Calculated properties

[r²SCAN+rVV10] S₅Sn₃Te (space group I2₁2₁2₁): volume of the conventional unit cell (36 atoms) = 1061 Å³
[DFT-PBE] HfSiCSn (space group P3m1): volume of the conventional unit cell = 146.2 Å³, number of atoms in the cell = 8
[DFT-PBEsol] Au₂InSb (space group Pmmm): volume of the conventional unit cell = 89.58 Å³, number of atoms in the cell = 4, volume per atom = 22.39 Å³
[DFT-PBE] ZrNiB (space group Pmmn): volume of the conventional unit cell = 370.2 Å³, number of atoms in the cell = 30, volume per atom = 12.34 Å³
[DFT-r2SCAN] Mg3InTe4 (space group Pm-3m): volume of the conventional unit cell = 219.8 Å³, number of formula units Z = 1
[DFT-PBE] Ni2NBr (space group P3m1): volume of the conventional unit cell (Z = 1) = 58.27 Å³
[MACE-MPA-0+D3(BJ) (machine-learned potential)] KLiMgSe₂ (space group I4̄m2): volume of the conventional unit cell (10 atoms) = 244.8 Å³
[DFT (LDA)] TeCl2 (space group P42/mnm): volume of the conventional unit cell = 207.8 Å³, number of atoms in the cell = 6
[PET-OMat-S (machine-learned potential)] Ir₂TaV (space group P4/mmm): volume of the conventional unit cell = 59.93 Å³, number of formula units Z = 1
[DFT-PBE] antiperovskite AuORb₃: volume of the conventional unit cell = 181.1 Å³, number of atoms in the cell = 5
[DFT-r2SCAN] PbSb (space group Fm-3m): volume of the conventional unit cell = 252.7 Å³, number of atoms in the cell = 8
[r²SCAN+rVV10] Ga₂Na₂S₆Sn (space group Fdd2): volume of the conventional unit cell = 2144 Å³, number of formula units Z = 8
[DFT-r2SCAN] B₂Fe₂Th (space group I4/mmm): volume of the conventional unit cell = 130.2 Å³, number of atoms in the cell = 10
[DFT-r2SCAN] BiLiO₄Si (space group Pna2₁): volume of the conventional unit cell (Z = 8) = 708.4 Å³
[PBE+D3(BJ)] ScSbSeTe2 (space group R3m): volume of the conventional unit cell (hexagonal axes) = 416.2 Å³, number of atoms in the cell = 15, volume per atom = 27.74 Å³
[Stillinger-Weber (force field)] Cd₂SSeTeZn (space group C2): volume of the conventional unit cell (24 atoms) = 644.9 Å³
[PET-OMat-S+D3(BJ) (machine-learned potential)] AsISe (space group P3m1): volume of the conventional unit cell = 84.23 Å³, number of formula units Z = 1
[DFT-PBEsol] CdCu₂Nd₂ (space group Cmmm): volume of the conventional unit cell (Z = 2) = 220.3 Å³
[PET-OMat-S+D3(BJ) (machine-learned potential)] BiPSeTe₂ (space group R3m): volume of the conventional unit cell (hexagonal axes, Z = 3) = 408.5 Å³
[DFT-PBEsol] BrPRb₄ (space group P6̄m2): volume of the conventional unit cell = 218.5 Å³, number of atoms in the cell = 6, volume per atom = 36.42 Å³
[DFT-r2SCAN] CoCr₂Sc (space group P4mm): volume of the conventional unit cell = 459.2 Å³, number of atoms in the cell = 32, volume per atom = 14.35 Å³
[DFT-r2SCAN] Hg₂S₃SeZn₂ (space group P3m1): volume of the conventional unit cell = 187.1 Å³, number of atoms in the cell = 8, volume per atom = 23.38 Å³
[DFT-PBE] Al₅CoTm₃ (space group R3̄): volume of the conventional unit cell (hexagonal axes, Z = 6) = 1042 Å³
[DFT-r2SCAN] RbNdMo2O8 (space group Pbcn): volume of the conventional unit cell (Z = 4) = 816.0 Å³
[DFT-PBEsol] KO₂Sc (space group R3̄m): volume of the conventional unit cell (hexagonal axes, 12 atoms) = 162.0 Å³
[DFT-PBEsol] Se₇Si₅ (space group C2/m): volume of the conventional unit cell (24 atoms) = 492.2 Å³
[MACE-MPA-0+D3(BJ) (machine-learned potential)] InSe (space group Pnnm): volume of the conventional unit cell (Z = 4) = 207.4 Å³
[DFT-r2SCAN] BeCd₃HgTe₅ (space group P1): volume of the conventional unit cell (Z = 1) = 322.5 Å³
[DFT-PBE] HfMn₆Sn₆ (space group P6/mmm): volume of the conventional unit cell = 225.7 Å³, number of formula units Z = 1
[revPBE] BiO₁₂Pb₃V₃ (space group Cc): volume of the conventional unit cell = 1397 Å³, number of formula units Z = 4
[DFT-PBE] NiO₄W (space group P2/c): volume of the conventional unit cell = 130.1 Å³, number of formula units Z = 2, volume per atom = 10.84 Å³
[DFT-r2SCAN] Be₂F₆KLi (space group C2/c): volume of the conventional unit cell = 442.4 Å³, number of formula units Z = 4